{"compound": "C10H8N14Zn", "space_group": "P-1", "system": "(1-10) surface, ending in N over half a plane of H, N (out of CN), CH (out of ZnC2H2N3), N, 2 C (out of C2N), N, N (out of C2N), C, H, ZnCHN3 (out of ZnC2H2N3), H, N, C (out of CN), half a plane of H, HN4, C, C and CH", "method": "r²SCAN+rVV10", "energy of occupied surface states above the valence band maximum [eV]": 0.21, "isotropic part of the surface stress tensor (positive for tension) [N/m]": 0.0}